Calculated properties

compound, space group, case, functional, remark, result
SrTi2Sb2O, P4/mmm, -, r2SCAN, -, magnitude of the Ti quadrupole coupling constant 40.9 MHz; highest ν_NQR(Ti) 8.76 MHz; antimony electric field gradient (Vzz) -3.60 ×10²¹ V/m²; quadrupole asymmetry parameter for antimony 0.00; magnitude of the Sb quadrupole coupling constant 47.3 MHz; highest ν_NQR(Sb) 14.2 MHz
Cs3Ce3MnS8, R-3m, -, r2SCAN+rVV10, -, charge-current spin polarization Pj 100 %
tetragonal ScGeSbO₆, "P4₂nm, tetragonal", at T = 600 K, r2SCAN, -, cubic anharmonic force as a percentage of the harmonic force at classical thermal displacements 18; 4ph percentage of the scattering rate of heat-carrying modes 6; off-diagonal contribution to lattice thermal conductivity in percent 8
RbCoBr2F, P21/m, -, r2SCAN+U+rVV10, -, 2p-projected electron count per F site in the occupied bands 5.8; centroid of the occupied F 2p PDOS (E_VBM = 0) -2.78 eV
rhombohedral AgBS₂, "R3c, rhombohedral", electron carriers, HSE06 with spin–orbit coupling, -, thermoelectric power (TEP) at 900 K with doping of 1e+18 per cubic centimetre -765 uV/K; thermoelectric power (TEP) at 900 K with doping of 1e+19 per cubic centimetre -566 uV/K; thermoelectric power (TEP) at 900 K with doping of 1e+20 per cubic centimetre -368 uV/K; thermoelectric power (TEP) at 900 K with doping of 1e+21 per cubic centimetre -169 uV/K
orthorhombic Sr₂HfO₄, "Pbam, orthorhombic", (111) face, r2SCAN, -, γ_surf 0.88 J m-2
tetragonal Ti₃Si, "I4/mmm, tetragonal", in the Ti₃Ge lattice, HSE06, -, minimum optical phonon frequency ω_min at the Γ point (imaginary modes negative) 189.4 cm-1
TiWN2, P-6m2, -, r2SCAN, -, mean atomic volume 9.9 Å3/atom
orthorhombic SrMg₆In₆, "Immm, orthorhombic", -, r2SCAN, -, formation energy -0.23 eV/atom
orthorhombic Ag₅Bi, "Cmmm, orthorhombic", -, r2SCAN, "metallic, and in good metals electrons carry most of the heat", bulk/shear modulus ratio 4.30; vl 3.23 km/s; transverse wave speed cT 1.36 km/s; mean sound speed 1.54 km/s; θ_Debye 170 K; minimum lattice contribution to the thermal conductivity 0.46 W/(m·K)
monoclinic La₂YScO₆, "P2₁/c, monoclinic", -, r2SCAN, -, bulk modulus 156 GPa
YIn(PO4)2, I-4m2, -, r2SCAN, signs depend on the cell's orientation, ionic contribution to the electro-optic coefficient r51 -0.37 pm/V; ionic contribution to the electro-optic coefficient r13 0.17 pm/V
tetragonal TaTiW₄Mo₂, "P4̄m2, tetragonal", -, HSE06, -, calculated energy band gap 0.00 eV
cubic antiperovskite Ca₃PN(110)/cubic Si(110) interface, -, -, r2SCAN+rVV10, -, work of separation 1.70 J m-2; shortest distance across the interface 1.69 Å; interface dipole -3.25 eV
rhombohedral SrLa₄Y₃Te₈, "R3̄m, rhombohedral", -, r2SCAN+rVV10, -, ρλ product along the least favorable axis 19.8 ×10⁻¹⁶ Ω m²
triclinic RbAs₂F₇, "P1, triclinic", -, r2SCAN with spin–orbit coupling, -, spin splitting ΔEVB 0.00 meV; conduction band spin-splitting energy 1 meV; spin-splitting parameter α of the conduction band 0.08 eV Å
laurionite-type Ba(OH)I, -, "missing I atom, optimal growth conditions for forming the defect", r2SCAN+rVV10 with HSE06 band edges, -, defect formation energy at mid-gap 0.72 eV
orthorhombic HfZr₃Ir₂, "Pmc2₁, orthorhombic", -, r2SCAN, -, density of states at the Fermi level 0.73 per eV per atom
orthorhombic ScGaAl, "Immm, orthorhombic", -, r2SCAN, -, reflectance at a wavelength of 450 nm 54 %; reflectance at a wavelength of 550 nm 49 %; reflectance at a wavelength of 633 nm 54 %; reflectance at a wavelength of 650 nm 55 %
orthorhombic La₂UN₄, "Pbam, orthorhombic", -, r2SCAN, -, mean atoms-in-molecules (AIM) basin volume for La 19.3 Å^3; mean atoms-in-molecules (AIM) basin volume for U 15.5 Å^3; mean atoms-in-molecules (AIM) basin volume for N 14.8 Å^3
hexagonal SrCo₂Si, "P6₃/mmc, hexagonal", -, r2SCAN, -, density of states at the Fermi level 0.23 per eV per atom
orthorhombic NiAl₆, "Cmcm, orthorhombic", -, r2SCAN, -, 3d-projected electron count per Ni site in the occupied bands 8.9; occupied Ni 3d band centre relative to EF -3.02 eV; 3p-projected electron count per Al site in the occupied bands 2.1; occupied Al 3p band centre relative to EF -4.65 eV
Y5Rh4Si10, P4/mbm, -, r2SCAN, -, formation energy -0.91 eV/atom
amorphous Hf59Nb23Al18 oxide, -, -, r2SCAN, a learned potential made the glass, ε(0) 19.235